{"compound": "HgGaAsS", "space_group": "R3m", "method": "HSE06", "unit cell volume (hexagonal axes, 12 atoms) [Å³]": 290.8}
{"compound": "Cu3FeGaRh3O9", "space_group": "P3m1", "method": "HSE06", "unit cell volume [Å³]": 193.1, "number of atoms in the cell": 17, "volume per atom [Å³]": 11.36}